Simulation summary

| Crystal | Symmetry | System | Functional | Remark | Result |
|---|---|---|---|---|---|
| Rb2TcBr5Cl | I4mm | - | r²SCAN+rVV10 | - | magnitude of CQ(Tc) 4.91 MHz; highest zero-field quadrupole resonance frequency of the Tc nuclei 0.819 MHz; principal component of the electric field gradient at the chlorine site 14.1 ×10²¹ V/m²; η of the EFG at Cl 0.00; magnitude of CQ(Cl) 27.8 MHz; highest zero-field quadrupole resonance frequency of the Cl nuclei 13.9 MHz |
| KRbTe | No. 216 | - | DFT (PBEsol) | - | incompressibility 13 GPa |
| LiGe | I41/a | electrons | r²SCAN + spin-orbit coupling | The undoped crystal's own electrons and holes change the coefficient by 10 μV/K or more up to 10²⁰ per cm³ at 300 K, up to 10²¹ at 600 K and up to 10²¹ at 900 K, and the second set's often at heavier doping and lower temperature too. Those values, of which some even have their sign reversed, hang on the overlap, and on giving electrons and holes the same relaxation time. r2SCAN can close a real gap. HSE06 gives these bands no gap | maximum PF/τ at 300 K 11 ×10¹⁰ W/(m K² s); maximum PF/τ at 600 K 26 ×10¹⁰ W/(m K² s); maximum PF/τ at 900 K 34 ×10¹⁰ W/(m K² s) |
| W3MoTe2Se6 | No. 187 | at 300 K | r²SCAN+rVV10 | - | median group velocity of heat-carrying phonons along the direction of highest thermal conductivity 2.2 km s⁻¹; median lifetime of heat-carrying phonons along the direction of highest thermal conductivity 45 ps |
| silver tellurite | No. 14 | Ag on the Te site (Ag_Te) | r²SCAN with HSE06 band edges | - | number of unpaired electrons in the +2 charge state 1; number of unpaired electrons in the +1 charge state 0.00; number of unpaired electrons in the 0 charge state 1; number of unpaired electrons in the -1 charge state 0.00; number of unpaired electrons in the -2 charge state 1; number of unpaired electrons in the -3 charge state 0.00 |
| Ti6PdGaN2 | No. 225 | - | r2SCAN meta-GGA | - | ρ 5.95 g/cm3 |
| Mg3Pd4P | No. 129 | (001) facet | RPBE | - | RPBE ΔE_ads(*H) 0.10 eV |
| Ti4ZnN2 | No. 63 | - | r2SCAN meta-GGA | - | volume-normalized absorption cross section of a small nanosphere in water (400–700 nm) 15 μm²/μm³; volume-normalized absorption cross section of a small nanosphere in water (700–1350 nm) 5.3 μm²/μm³ |